* monoclinic Mn(SO<sub>4</sub>)(OH) (C2/c): PBE+U unit-cell volume 376.3 Å³, number of formula units Z 4
* orthorhombic Lu<sub>2</sub>Ni<sub>2</sub>In (Cmmm): r2SCAN unit-cell volume (10 atoms) 190.3 Å³
* HfZrRu2Sn2 (P-4m2): PBEsol unit-cell volume 124.4 Å³, number of formula units Z 1
* orthorhombic ZrIrCo<sub>5</sub>Ge<sub>6</sub> (Cmm2): PBE unit-cell volume 362.1 Å³, number of formula units Z 2
* InGa3P4 (P3m1): GFN1-xTB (tight binding) unit-cell volume (8 atoms) 185.4 Å³, volume per atom 23.17 Å³
* orthorhombic Mg<sub>2</sub>CdTeSe<sub>2</sub> (Imm2): r2SCAN+rVV10 unit-cell volume 346.4 Å³, number of atoms in the cell 12
* trigonal Li<sub>3</sub>ScAs<sub>2</sub> (P-3m1): r2SCAN+SOC unit-cell volume (Z = 1) 95.73 Å³
* monoclinic W<sub>4</sub>Te<sub>3</sub>S<sub>5</sub> (Cm): r2SCAN+rVV10 unit-cell volume 504.9 Å³, number of formula units Z 2, volume per atom 21.04 Å³
* InGaNSb (P3m1): MACE-MPA-0 (machine-learned potential) unit-cell volume 89.79 Å³, number of formula units Z 1, volume per atom 22.45 Å³
* PdNi (P-6m2): r2SCAN unit-cell volume 26.19 Å³, number of atoms in the cell 2, volume per atom 13.10 Å³
* rhombohedral NaAg<sub>2</sub>TlCl<sub>6</sub> (R3): vdW-DF3-opt2 unit-cell volume (hexagonal axes) 739.4 Å³, number of atoms in the cell 30
* trigonal Ti<sub>4</sub>S<sub>3</sub>SeTe<sub>4</sub> (P3m1): rev-vdW-DF2 unit-cell volume 284.5 Å³, number of formula units Z 1
* tetragonal Cs<sub>2</sub>SeCl<sub>4</sub> (I4/mmm): r2SCAN+rVV10 unit-cell volume 508.6 Å³, number of formula units Z 2
* monoclinic Li<sub>5</sub>CdO<sub>3</sub> (P2/c): HSE06 unit-cell volume (Z = 4) 382.3 Å³
* orthorhombic Ba<sub>2</sub>PtCuAl<sub>4</sub> (Amm2): SevenNet-l3i5 (machine-learned potential) unit-cell volume (Z = 2) 389.9 Å³, volume per atom 24.37 Å³
* rhombohedral Sr<sub>2</sub>SbCl (R-3m): PBEsol unit-cell volume (hexagonal axes, Z = 3) 400.0 Å³, volume per atom 33.33 Å³
* orthorhombic Mg<sub>2</sub>Hg<sub>2</sub>Te<sub>3</sub>Se (Fmm2): PET-MAD-S 1.6 (machine-learned potential) unit-cell volume 1052 Å³, number of formula units Z 4
* post-aragonite SrCO<sub>3</sub> (Pmmn): r2SCAN unit-cell volume 116.3 Å³, number of atoms in the cell 10
* monoclinic Ca<sub>2</sub>Bi<sub>2</sub>AlBO<sub>8</sub> (Cm): PBEsol unit-cell volume (28 atoms) 384.9 Å³
* Rb2CdZnF6 (Fm-3m): MS2 unit-cell volume 620.5 Å³, number of formula units Z 4
* KFe2S4 (I4/m): r2SCAN unit-cell volume (Z = 2) 331.9 Å³
* orthorhombic YScAg<sub>2</sub>S<sub>4</sub> (Cmm2): HSE06 unit-cell volume 329.2 Å³, number of atoms in the cell 16
* hexagonal Ti<sub>2</sub>RhPtAl<sub>2</sub> (P-6m2): PET-OMat-S (machine-learned potential) unit-cell volume (6 atoms) 91.38 Å³
* orthorhombic Y<sub>2</sub>Co<sub>3</sub> (Cmce): r2SCAN unit-cell volume (Z = 4) 359.0 Å³